DFT results

monoclinic barium platinate (BaPtO3) (space group C2/m) was studied in MACE-MPA-0+D3(BJ) (machine-learned potential), where its unit-cell volume equals 311.3 Å³, its number of atoms in the cell equals 20 and its volume per atom equals 15.56 Å³.
Within GGA-PBE, ZrTiO4 (space group I-4m2) is found to have a unit-cell volume (12 atoms) of 156.9 Å³.
Ir4Co2Ru3 (space group Immm) was studied in GGA-PBEsol, where its unit-cell volume equals 233.6 Å³, its number of atoms in the cell equals 18 and its volume per atom equals 12.98 Å³.
Within GGA-PBE, L12 TiCo<sub>3</sub> (space group Pm-3m) is found to have a unit-cell volume (Z = 1) of 46.98 Å³ and a volume per atom of 11.74 Å³.
Within MACE-MPA-0 (machine-learned potential), CaLaRu<sub>2</sub>O<sub>6</sub> (space group Fm-3m) is found to have a unit-cell volume of 499.1 Å³ and a number of atoms in the cell of 40.
Within Stillinger-Weber (force field), Hg<sub>2</sub>ZnSeTe<sub>2</sub> (space group I-4m2) is found to have a unit-cell volume (Z = 2) of 359.8 Å³.
Within MACE-MPA-0 (machine-learned potential), monoclinic ordered In0.5Al0.5GaO3 (space group Cm, No. 8) is found to have a unit-cell volume of 228.9 Å³ and a number of atoms in the cell of 20.
Within r²SCAN+rVV10, LaGa<sub>3</sub>O<sub>6</sub> (space group Pna2<sub>1</sub>) is found to have a unit-cell volume (40 atoms) of 537.2 Å³.
Within MACE-MPA-0 (machine-learned potential), CdSn<sub>2</sub>CuO<sub>4</sub> (space group Imm2) (remark: doubtful: it relaxed to a cell whose proportions differ from the given one's by over 8%) is found to have a unit-cell volume (16 atoms) of 318.1 Å³.
Within GGA-PBE, Cs<sub>2</sub>MoO<sub>4</sub> (space group C2/m) is found to have a unit-cell volume of 682.9 Å³, a number of atoms in the cell of 28 and a volume per atom of 24.39 Å³.
Within r²SCAN, ordered PbS<sub>0.4</sub>Se<sub>0.6</sub> (space group Immm) is found to have a unit-cell volume (20 atoms) of 566.9 Å³.
Within r²SCAN0, Th<sub>2</sub>S<sub>3</sub> (space group Pnma) is found to have a unit-cell volume of 469.0 Å³, a number of formula units Z of 4 and a volume per atom of 23.45 Å³.